Crystal	Space group	Case	Theory	Electron mobility along the highest-mobility axis (full matrix elements) [cm²/Vs]	Electron weighted mobility μw (mobility × DOS mass^(3/2)) [cm²/Vs]	Momentum relaxation time τm of electrons [fs]	Relative contribution of acoustic phonons to the resistivity for conduction electrons, to the nearest 5 per cent [%]	DOS effective mass m*d of electrons with HSE06 band energies [m_0]
cubic CdO2	Pa-3	carriers: electrons	PBEsol, with HSE06's band energies	3	85	4	0.0	9.49